compound	space group	system	measured	functional	remark	result
Rh2TiIn	Fm-3m	-	-	r²SCAN	-	energy above hull 31 meV/atom; cohesive energy 5.23 eV/atom; states at Fermi level 0.84 per eV per atom; unenhanced Sommerfeld coefficient 7.96 mJ/(mol K²); density 9.86 g/cm³
Nb3Au	Pm-3n	-3.6% biaxial strain in the (001) plane	unstrained Nb3Au (A15, Pm-3n): Sommerfeld coefficient = 22.84 mJ/(mol K²)	PBEsol+DMFT	-	electronic heat capacity coefficient γ 17.812 mJ/(mol K²)
MoFe2B4	Immm	-	-	r²SCAN	-	energy above hull 30 meV/atom; cohesive energy 5.99 eV/atom; states at Fermi level 0.31 per eV per atom; unenhanced Sommerfeld coefficient 5.11 mJ/(mol K²); density 7.11 g/cm³
Sr2NiRh3Ga4	P-4m2, #115	-	-	r²SCAN	-	energy above hull 56 meV/atom; cohesive energy 4.22 eV/atom; states at Fermi level 0.40 per eV per atom; unenhanced Sommerfeld coefficient 9.5 mJ/(mol K²); density 7.32 g/cm³
ZrNbSe4	P2/m, #10	-	-	r2SCAN+rVV10	-	energy above hull 59 meV/atom; cohesive energy 5.16 eV/atom; states at Fermi level 0.41 per eV per atom; unenhanced Sommerfeld coefficient 5.76 mJ/(mol K²); density 5.86 g/cm³
NbZrS3Te	P3m1, #156	-	-	PBEsol+DMFT	-	electronic heat capacity coefficient γ 10.380 mJ/(mol K²)
C2H6N4NaO4P	C2/c	-	-	r2SCAN+rVV10	-	isochoric heat capacity (50 K) 41 J/(mol K); isochoric heat capacity (100 K) 90 J/(mol K); isochoric heat capacity (200 K) 160 J/(mol K); isochoric heat capacity (298 K) 212 J/(mol K); isochoric heat capacity (600 K) 310 J/(mol K); isochoric heat capacity (1000 K) 365 J/(mol K)
Hf2Sb3Te	Cm	-	-	r2SCAN+rVV10	-	energy above hull 26 meV/atom; cohesive energy 4.65 eV/atom; states at Fermi level 0.38 per eV per atom; unenhanced Sommerfeld coefficient 5.46 mJ/(mol K²); density 9.58 g/cm³; formation energy with spin-orbit coupling -0.601 eV/atom
Y5Al4	P21/c, #14	-	-	r²SCAN	-	energy above hull 44 meV/atom; cohesive energy 4.28 eV/atom; states at Fermi level 0.76 per eV per atom; unenhanced Sommerfeld coefficient 16.11 mJ/(mol K²); density 3.84 g/cm³
Ba2MgWO6 (barium magnesium tungstate)	Fm-3m, #225	-	-	a learned potential, harmonic, on a structure that the potential relaxed and DFT didn't	-	ratio of the lowest phonon gap's upper edge to its lower (1 if there is no gap) by a learned potential 1.08; zero-point energy by a learned potential 61.2 meV per atom; vibrational entropy at 298 K by a learned potential 216 J/(mol K)
TiRh6Al5	Cmmm, #65	(0 1 0)-oriented surface, 6.3 Å thick	-	PBEsol+DMFT	-	electronic heat capacity coefficient γ 24.78 mJ/(mol K²)
TiTaNbRh	F-43m	(110) surface, 4.5 Å film	-	PBEsol+DMFT	-	electronic heat capacity coefficient γ 9.292 mJ/(mol K²)
Mg2IrGa3	R-3m, #166	-	-	r²SCAN	-	energy above hull 72 meV/atom; cohesive energy 3.53 eV/atom; states at Fermi level 0.35 per eV per atom; unenhanced Sommerfeld coefficient 4.92 mJ/(mol K²); density 7.60 g/cm³; formation energy with spin-orbit coupling -0.344 eV/atom
Sr5OSe4	I4, #79	-	-	r2SCAN+rVV10	-	vibrational entropy (50 K) 51 J/(mol K); vibrational entropy (100 K) 150 J/(mol K); vibrational entropy (200 K) 296 J/(mol K); vibrational entropy (298 K) 389 J/(mol K); vibrational entropy (600 K) 560 J/(mol K); vibrational entropy (1000 K) 687 J/(mol K)
Sb2Te3	C2/m	-	Sb2Te3 (R-3m): standard entropy = 234 J/(mol K) (298 K)	r2SCAN+rVV10	-	vibrational entropy (50 K) 53.5 J/(mol K); vibrational entropy (100 K) 117.0 J/(mol K); vibrational entropy (200 K) 196.0 J/(mol K); vibrational entropy (298 K) 244.0 J/(mol K); vibrational entropy (600 K) 330.5 J/(mol K); vibrational entropy (1000 K) 394.0 J/(mol K)
Sn4WO11	P-1	-	-	r2SCAN, harmonic, at constant volume	-	harmonic heat capacity at 298 K by r2SCAN 291 J/(mol K)
La6As2PCl3	C2/m	-	-	r2SCAN+rVV10	-	energy above hull 1 meV/atom; cohesive energy 5.22 eV/atom; states at Fermi level 0.55 per eV per atom; unenhanced Sommerfeld coefficient 15.6 mJ/(mol K²); density 5.71 g/cm³
BaCa3Se4	P63/mmc, #194	-	-	r2SCAN+rVV10	-	isochoric heat capacity (50 K) 69.6 J/(mol K); isochoric heat capacity (100 K) 142.4 J/(mol K); isochoric heat capacity (200 K) 182.4 J/(mol K); isochoric heat capacity (298 K) 191.2 J/(mol K); isochoric heat capacity (600 K) 197.6 J/(mol K); isochoric heat capacity (1000 K) 198.4 J/(mol K)
a-GeTeSe (atomic ratio Ge:Te:Se = 43:38:19)	-	-	-	r2SCAN+rVV10	a learned potential made the glass	vibrational entropy at 300 K 5.28 k_B per atom; zero-point energy 22.9 meV/atom
ScTiRh6	P4/mmm	-	-	r²SCAN	-	energy above hull 1 meV/atom; cohesive energy 5.83 eV/atom; states at Fermi level 0.91 per eV per atom; unenhanced Sommerfeld coefficient 17.12 mJ/(mol K²); density 10.26 g/cm³
Ti10CrSb5	I422, #97	-	-	r²SCAN	-	energy above hull 18 meV/atom; cohesive energy 4.44 eV/atom; states at Fermi level 0.78 per eV per atom; unenhanced Sommerfeld coefficient 29.4 mJ/(mol K²); density 6.51 g/cm³; formation energy with spin-orbit coupling -0.497 eV/atom
Ru4LiGaGe2	P4/mmm, #123	-	-	PBEsol+DMFT	-	electronic heat capacity coefficient γ 19.472 mJ/(mol K²)
Y8Ag2Zn	C2/m	-	-	r²SCAN	-	energy above hull 27 meV/atom; cohesive energy 3.82 eV/atom; states at Fermi level 0.71 per eV per atom; unenhanced Sommerfeld coefficient 18.5 mJ/(mol K²); density 5.36 g/cm³
Li5ScSn6	P2/m, #10	-	-	r²SCAN	-	energy above hull 15 meV/atom; cohesive energy 3.00 eV/atom; states at Fermi level 0.28 per eV per atom; unenhanced Sommerfeld coefficient 8.0 mJ/(mol K²); density 5.27 g/cm³; formation energy with spin-orbit coupling -0.380 eV/atom